Calculated properties

[r²SCAN] Sr2Ag2NiO2Se2 (No. 139): net spin moment = 0.00 Bohr magnetons per atom
[r²SCAN] PbBiO2F (P21/m): net spin moment = 0.00 Bohr magnetons per atom
[r²SCAN] YCo5P3 (No. 62) (remark: the magnetic order is undecided): net spin moment = 0.00 Bohr magnetons per atom
[r²SCAN] CaMgCu (No. 62): net spin moment = 0.00 Bohr magnetons per atom
[r²SCAN] HfSbTe (No. 71): net spin moment = 0.00 Bohr magnetons per atom
[r²SCAN] Ca3Sc5Al4 (No. 123): net spin moment = 0.06 Bohr magnetons per atom
[r2SCAN+U+rVV10] Cs2MnFeCl6 (P-3m1): net spin moment = 0.00 Bohr magnetons per atom
[PBE] InPO4·H2O (P-1): net spin moment = 0.00 Bohr magnetons per atom
[PBE] RbLu2F7 (No. 127): net spin moment = 0.00 Bohr magnetons per atom
[HSEsol] TlAlSi2Te6 (No. 149): net spin moment = 0.00 Bohr magnetons per atom
[r2SCAN+rVV10] Th3Ni3Bi4 (No. 220): net spin moment = 0.00 Bohr magnetons per atom
[r²SCAN] ZrCrGe (No. 62): net spin moment = 0.00 Bohr magnetons per atom
[r²SCAN] TlBiCl2F2 (No. 166): net spin moment = 0.00 Bohr magnetons per atom
[r2SCAN+U] Li3MnOF3 (Pmmn): net spin moment = 0.00 Bohr magnetons per atom
[r2SCAN+rVV10] IBr (No. 63): net spin moment = 0.00 Bohr magnetons per atom
[r2SCAN+rVV10] CaPtGa (No. 62): net spin moment = 0.00 Bohr magnetons per atom